DFT results

bilayer with MoS2 on top of Mo0.75W0.25Se2 by HSE06 with r2SCAN's spin-orbit shift -> calculated bandgap of Mo0.75W0.25Se2 1.78 eV, calculated bandgap of MoS2 2.07 eV